Computed values

Within r²SCAN, Ca<sub>2</sub>PdGa<sub>3</sub> (space group Cm) is found to have a net moment per formula unit of 0.00 μB.

Within HSE12, B2Fe2Tb (space group No. 139) (remark: other calculations of this phase find no net moment) is found to have a net moment per formula unit of 8.48 μB.

Within r2SCAN+rVV10, NdPtGa<sub>3</sub> (space group I-4m2) (remark: 4f moments left out) is found to have a net moment per formula unit of 0.00 μB.

Within r2SCAN+D3, triclinic copper(II) tungstate (remark: in its own antiferromagnetic order) is found to have a net moment per formula unit of 0.00 μB.

Within PBEsol+SOC, Gd<sub>2</sub>O<sub>2</sub>Te (gadolinium oxytelluride) (space group I4/mmm) (remark: other calculations of this phase find no net moment) is found to have a net moment per formula unit of 13.91 μB.

Cu3Au-type MnNi<sub>3</sub> was studied in PBEsol, where its net moment per formula unit equals 4.51 μB.

Within r2SCAN0, ringwoodite (magnesium orthosilicate) is found to have a net moment per formula unit of 0.00 μB.

Within r2SCAN+rVV10, CsAuBrCl<sub>2</sub> (space group I4/mcm) is found to have a net moment per formula unit of 0.00 μB.

Ti<sub>6</sub>InSb (space group Amm2) was studied in r²SCAN, where its net moment per formula unit equals 0.00 μB.

SrFeSi<sub>2</sub>O<sub>6</sub> (space group Pbcn) was studied in r2SCAN+U, where its net moment per formula unit equals 0.00 μB.

PrSc15In16O48 (space group R3) was studied in r2SCANh (remark: 4f moments left out), where its net moment per formula unit equals 0.00 μB.

Within r²SCAN, CoNi<sub>3</sub>Zn (space group P2<sub>1</sub>/m) is found to have a net moment per formula unit of 3.27 μB.

Within r2SCAN+U, SrNiP<sub>2</sub>O<sub>7</sub> (space group P2<sub>1</sub>/c) (remark: the magnetic order is undecided) is found to have a net moment per formula unit of 0.00 μB.

Within r2SCAN+rVV10, Na<sub>2</sub>U<sub>3</sub>S<sub>8</sub> (space group C2/m) is found to have a net moment per formula unit of 2.00 μB.

Na4CdTl3 (space group P-4m2) was studied in r²SCAN, where its net moment per formula unit equals 0.00 μB.

Within HSE06, Fr<sub>2</sub>CsCuF<sub>6</sub> (space group Fm-3m) (remark: another spin order may be lower) is found to have a net moment per formula unit of 2.0 μB.